Calculated properties

r2SCAN run on NiHg4 (Im-3m) finished: E above hull = 0.0 meV atom⁻¹, cohesive energy (E_coh) = 1.31 eV atom⁻¹, D(E_F) = 0.25 per eV per atom, unenhanced Sommerfeld coefficient γ = 2.95 mJ/(mol K²), crystallographic density D_x = 12.76 g cm⁻³, E_form (SOC) = -0.045 eV atom⁻¹; vs expt.: formation enthalpy = -2.4 kcal/mol, or -0.0208 eV/atom